First-principles data

At the PBEsol level, Cd6ZnS3Te4 (R3m) (remark: doubtful: the gap is so narrow that the bands may be crossed or inverted) shows a computed lowest direct bandgap of 0.028 eV. At the HSE06@PBE level, tetragonal AuCl (No. 141) (-1.5% biaxial strain in the (001) plane) shows a computed lowest direct bandgap of 2.218 eV. According to HSE06, VBiO5 (C2/c) (+1.5% biaxial strain in the (001) plane, other dimensions held) has a computed lowest direct bandgap of 2.255 eV. At the HSE06 level, tetragonal K₂Na₂SSe (No. 99) shows a computed lowest direct bandgap of 2.542 eV. According to r2SCAN, trigonal Hg₄Pb₂SSe₅ (No. 156) has a computed lowest direct bandgap of 0.164 eV. At the HSE06 level, cubic Au₄Ga₃Hf₄In (No. 215) (at 1 GPa) shows a computed lowest direct bandgap of 0.753 eV. According to HSE06+D3(BJ), triclinic ClH₂Se (No. 1) has a computed lowest direct bandgap of 4.115 eV. According to RS-DDH, trigonal KLuSe₂ (No. 164) (+2% biaxial strain in the (10-10) plane, other dimensions held) has a computed lowest direct bandgap of 3.711 eV.